DFT results

[r2SCAN] Sn2STe in Pmc21, substitutional Cl impurity at the Te site (Cl_Te), substitution level 1/8: lattice constant a = 4.094 Å, lattice constant b = 4.914 Å, lattice constant c = 11.78 Å, mean distance from the doped site to its 6 nearest neighbours = 3.322 Å, change in volume per atom = -1.249 %
[HSE06] TlPO3 in P-421c: formation energy = -1.9 eV/atom
[r²SCAN+rVV10] Fm-3m Al(111)/P63/mmc Ti3AlC2(0001) stack: work of separation = 3.64 J/m², shortest distance across = 2.68 Å, contact potential = -0.71 eV
[r²SCAN+rVV10] Ba2PdUS5 in Cmc21: states at the Fermi level = 0.44 per eV per atom
[r²SCAN+rVV10] MnMoSe4 (manganese molybdenum selenide) in Cm: energy above hull = 158 meV/atom, cohesive energy = 3.94 eV/atom, density = 6.16 g/cm³
[r²SCAN+U] Ruddlesden-Popper Sr3Cr2O7 in I4/mmm: log moment slope with log volume = 0.61, hydrostatic bulk modulus = 150 GPa
[r²SCAN+rVV10] Ca(111)/VSi-terminated A15-structured V3Si(001) interface: work of separation = 2.47 J/m², spacing = 2.46 Å
[r2SCAN] Fe-Pt-Pd-Ni compound Fe6PtPdNi2 in P4mm, -4.5% equibiaxial strain in (001): computed band gap = 0.0 eV
[r2SCAN] Ti-Ni-Pd compound Ti8NiPd3 in P4/mmm: plasma frequency = 4.20 eV, rms Fermi velocity = 4.18 ×10⁵ m/s, resistivity times mean free path = 12.0 ×10⁻¹⁶ Ω m², lowest plasma frequency = 3.21 eV, highest plasma frequency = 4.61 eV, resistivity times mean free path along best axis = 9.97 ×10⁻¹⁶ Ω m²
[r²SCAN+U] Sr3Ni2PuO9 in P-3m1: net magnetic moment = 0.3 μB/atom
[HSE06] Mg2SeTe in R3m, -1.2% equibiaxial strain in (0001): computed band gap = 2.6 eV
[r2SCAN] Ta3C2 in Immm: net magnetic moment = 0.0 μB/atom